Q: What does PBEsol give for InTe-II?
A: The unit cell volume is 231.5 Å³ and the number of atoms in the cell is 8.

Q: What does vdW-DF-cx give for α-quartz-type GaAsO4 (#152)?
A: The volume of the unit cell is 245.7 Å³ and the number of formula units Z is 3.

Q: What does SevenNet-0 (machine-learned potential) give for SrCu2O3 (#65)?
A: The conventional cell volume (Z = 2) is 163.3 Å³ and the volume per atom is 13.61 Å³.

Task: estimate the BEEF-vdW result for ScBrI2 (#12).
Answer: cell volume (16 atoms) 621.0 Å³ and volume per atom 38.81 Å³

Q: What does r2SCAN+D3(BJ) give for ScZrRuAg (P4mm)?
A: The conventional cell volume is 72.84 Å³ and the number of formula units Z is 1.

Task: estimate the r2SCAN+rVV10 result for Ra(OH)2 (#5).
Answer: cell volume V (Z = 2) 143.7 Å³

Task: estimate the PBEsol result for Ca2ZrRuO6 (#123).
Answer: volume of the conventional unit cell (10 atoms) 126.9 Å³

Q: What does WC give for CsCl-type MgY?
A: The unit cell volume is 53.15 Å³ and the number of atoms in the cell is 2.

Task: estimate the r²SCAN result for face-centered cubic Ru.
Answer: unit-cell volume (4 atoms) 54.42 Å³ and volume per atom 13.60 Å³

Task: estimate the PET-OMat-S+D3(BJ) (machine-learned potential) result for GeO2 (Pccn).
Answer: volume of the conventional unit cell (24 atoms) 390.8 Å³

Task: estimate the GFN1-xTB (tight binding) result for Al2PAs (#115).
Answer: unit-cell volume 85.79 Å³ and number of atoms in the cell 4

Task: estimate the r²SCAN result for Li2Ag6Ru3IrO12 (#149).
Answer: unit cell volume (24 atoms) 295.4 Å³

Q: What does PBEsol give for Sc4InAlN6 (Amm2)?
A: The cell volume (24 atoms) is 264.0 Å³ and the volume per atom is 11.00 Å³.

Q: What does r2SCAN+rVV10 give for AgMgPS4 (#7)?
A: The volume of the unit cell is 296.2 Å³ and the number of atoms in the cell is 14.

Task: estimate the r2SCAN+D4 result for NiTeSe (#31).
Answer: cell volume V (6 atoms) 124.2 Å³

Q: What does r²SCAN give for Y2NiGaSn5 (#38)?
A: The cell volume V (18 atoms) is 428.6 Å³ and the volume per atom is 23.81 Å³.

Q: What does r²SCAN give for Ag4Zn2In (#1)?
A: The cell volume (Z = 2) is 239.4 Å³.

Task: estimate the GFN1-xTB (tight binding) result for Ge3Sn5 (#42).
Answer: unit cell volume 945.2 Å³ and number of atoms in the cell 32

Task: estimate the r²SCAN result for KHg4Bi3 (#123).
Answer: conventional cell volume (8 atoms) 260.9 Å³

Q: What does rev-vdW-DF2 give for full-Heusler Ru2TiGe?
A: The unit cell volume is 221.3 Å³, the number of formula units Z is 4 and the volume per atom is 13.83 Å³.

Task: estimate the r²SCAN result for YCuF6 (#148).
Answer: cell volume V (hexagonal axes) 329.8 Å³ and number of atoms in the cell 24

Task: estimate the r2SCAN-L result for TiRhCoCu (#216).
Answer: unit cell volume 208.3 Å³, number of atoms in the cell 16 and volume per atom 13.02 Å³

Task: estimate the r²SCAN result for Cd3SnSe3Te (#38).
Answer: unit cell volume 404.1 Å³, number of formula units Z 2 and volume per atom 25.26 Å³

Q: What does r²SCAN give for La2CoAuC (#123)?
A: The volume of the conventional unit cell (5 atoms) is 104.7 Å³ and the volume per atom is 20.94 Å³.